First-principles data

Sc2HgSe4 (P-42m), on the lattice of HgGa2Se4 / PET-OMat-S (machine-learned potential) (remark: without LO-TO splitting) / highest-frequency Γ mode without LO–TO splitting 304 cm^-1
stannite CuZn2InS4 (I-42m) / HSE / theoretical direct band gap 2.09 eV / theoretical band gap with SOC 2.08 eV
Ba2Al2Ge2P (C2/m) / r²SCAN / unscreened intraband plasma energy 2.70 eV / smallest principal value of unscreened ħω_p 1.88 eV / lowest plasmon energy 11.86 eV / αs (opaque sample) 61 % / VLT (10 nm film) 38 % / spectral extent of optical hyperbolicity 0.00 eV
Pb2Ge3C (Cm), at 4 GPa / rMS-RPBEl / density of states within about 0.2 eV of the Fermi energy 0.120 states/eV per atom
Al2S2Se (C2/m), sheet, 2 layers / r2SCAN+D3(BJ) / energy of cleavage 0.28 J/m^2
SnCd2Ge2Te3Se2 (P3m1) / r2SCANh / theoretical direct band gap 1.38 eV / crystallographic density Dx 5.84 g cm⁻³
FeBaF5 (P21/c) / r2SCAN+U / average phonon frequency of the Ba atoms 99 cm^-1 / average phonon frequency of the Fe atoms 282 cm^-1 / average phonon frequency of the F atoms 272 cm^-1
ZnMo2O7 (P21), holes / HSE06 + SOC / maximum power factor divided by relaxation time at 300 K 13 ×10¹⁰ W/(m K² s) / maximum power factor divided by relaxation time at 600 K 21 ×10¹⁰ W/(m K² s) / maximum power factor divided by relaxation time at 900 K 21 ×10¹⁰ W/(m K² s)